Computed values

Task: estimate the r2SCAN result for Ca2GeO4 in Pnma.
Answer: volume of the conventional unit cell 404.3 Å³ and number of formula units Z 4

Task: estimate the r2SCAN+rVV10 result for SiO2 in P21/c.
Answer: volume of the conventional unit cell (24 atoms) 323.0 Å³

Q: What does LDA+U give for Mg6TiO8 in Fm-3m?
A: The volume of the conventional unit cell (Z = 4) is 581.6 Å³.

Q: What does r2SCAN+rVV10 give for SrPd2Si2 in I4/mmm?
A: The volume of the conventional unit cell (10 atoms) is 183.1 Å³.

Task: estimate the r2SCAN+rVV10 result for Mn in Fm-3m (remark: doubtful).
Answer: volume of the conventional unit cell 41.43 Å³ and number of atoms in the cell 4

Task: estimate the HSE06 result for Sc2Ag2Cu2InSn in P-4m2.
Answer: volume of the conventional unit cell 143.9 Å³, number of atoms in the cell 8 and volume per atom 17.99 Å³

Q: What does HSE06 give for In2AlNSb2 in P3m1?
A: The volume of the conventional unit cell is 154.6 Å³ and the number of formula units Z is 1.

Task: estimate the PBEsol result for rock salt TiN.
Answer: volume of the conventional unit cell 74.32 Å³ and number of atoms in the cell 8

Task: estimate the SevenNet-0 (machine-learned potential) result for KNaBi2O6 in R3.
Answer: volume of the conventional unit cell (hexagonal axes, 30 atoms) 497.2 Å³

Q: What does PET-MAD-S 1.6 (machine-learned potential) give for Ta4Pt5Pd in P4/mmm?
A: The volume of the conventional unit cell is 159.5 Å³ and the number of formula units Z is 1.

Task: estimate the MS0 result for TaPtGa in P63/mmc.
Answer: volume of the conventional unit cell 92.21 Å³ and number of atoms in the cell 6

Task: estimate the PET-OMat-S (machine-learned potential) result for Mg2Pd2Ag9Au3 in Amm2.
Answer: volume of the conventional unit cell 557.9 Å³, number of formula units Z 2 and volume per atom 17.43 Å³

Task: estimate the r2SCAN+rVV10 result for KSbF4 in P4/nmm.
Answer: volume of the conventional unit cell (Z = 2) 211.3 Å³

Q: What does vdW-DF-C09 give for MgZn2CdS3Se in Cm?
A: The volume of the conventional unit cell (16 atoms) is 354.8 Å³.

Task: estimate the r2SCAN result for Zr2PdPtGe2 in Pmc21.
Answer: volume of the conventional unit cell (12 atoms) 205.5 Å³

Task: estimate the r2SCAN+SOC result for WTa2Mo3 in Cmm2.
Answer: volume of the conventional unit cell 196.9 Å³ and number of formula units Z 2